Calculated properties

1. Cs<sub>3</sub>HS<sub>2</sub>O<sub>8</sub> [C2/m]: r²SCAN bulk modulus B<sub>0</sub> 23 GPa
2. NaTl<sub>3</sub>Se<sub>2</sub> [C2/m]: r2SCAN+rVV10 mean atoms-in-molecules (AIM) basin volume for Na 10.1 Å^3, mean atoms-in-molecules (AIM) basin volume for Tl 34.4 Å^3, mean atoms-in-molecules (AIM) basin volume for Se 36.9 Å^3
3. EuZnPH [P6<sub>3</sub>mc]: r²SCAN formation enthalpy -0.9 eV atom⁻¹
4. Mo<sub>3</sub>VS<sub>5</sub>Se<sub>3</sub> [P3m1], Vac<sub>Mo</sub><sup>0</sup> (site 1 of 3), simulation box of 36 atoms: r²SCAN density of states N(E) averaged over approximately E<sub>F</sub> ± 0.4 eV 0.264 states/eV per atom, near-E<sub>F</sub> spin polarization -15.96 %, total spin moment per cell 2.849 μB, maximum site-projected spin moment 0.954 μB
5. YTiNbO<sub>6</sub> [P2<sub>1</sub>/c]: r²SCAN formation enthalpy -3.4 eV atom⁻¹
6. CrMnPtGa [F-43m]: r²SCAN λ at the reflectance dip 390 nm, dip reflectivity R<sub>dip</sub> 39 %
7. CaIn<sub>3</sub> [P6<sub>3</sub>/mmc]: r²SCAN electric field gradient (EFG) V<sub>zz</sub> at calcium nuclei 0.45 ×10²¹ V/m², quadrupole asymmetry parameter for calcium 0.00, magnitude of the Ca quadrupole coupling constant 0.448 MHz, highest zero-field quadrupole resonance frequency of the Ca nuclei 0.096 MHz, electric field gradient (EFG) V<sub>zz</sub> at indium nuclei 4.03 ×10²¹ V/m², quadrupole asymmetry parameter for indium 0.25
8. KNiIrBr<sub>6</sub> [P312]: r2SCAN+U+rVV10 electron occupation of the 4p subshell per bromine atom 5.4, occupied Br 4p band center relative to the valence band maximum -2.72 eV
9. glassy silicon germanium oxide (Ge/(Si+Ge) = 0.14): r2SCAN+rVV10 (remark: a learned potential made the glass) harmonic vibrational heat capacity per unit mass at 100 K 0.248 J/g·K, harmonic vibrational heat capacity per unit mass at 150 K 0.386 J/g·K, harmonic vibrational heat capacity per unit mass at 200 K 0.501 J/g·K, harmonic vibrational heat capacity per unit mass at 250 K 0.598 J/g·K, harmonic vibrational heat capacity per unit mass at 300 K 0.680 J/g·K, harmonic vibrational heat capacity per unit mass at 400 K 0.805 J/g·K
10. Zr2TiNi2Pd2As4 [Pm]: r²SCAN electron occupation of the 4d subshell per palladium atom 9.1, Pd 4d-band center vs. E<sub>F</sub> (occupied states) -4.09 eV, electron occupation of the 4s subshell per arsenic atom 1.6, As 4s-band center vs. E<sub>F</sub> (occupied states) -12.10 eV, electron occupation of the 4p subshell per arsenic atom 3.8, As 4p-band center vs. E<sub>F</sub> (occupied states) -4.24 eV
11. CsNiRuCl<sub>6</sub> [P312]: r2SCAN+U+rVV10 mean atomic volume 29 Å^3/atom
12. (301) Ni<sub>8</sub>Ge surface [I4/mmm], outermost layer Ni<sub>8</sub>Ge, subsurface Ni<sub>8</sub>Ge: r²SCAN out-of-plane displacement of outer nickel atoms (positive away from the slab centre) -0.04 Å, out-of-plane displacement of outer germanium atoms (positive away from the slab centre) 0.09 Å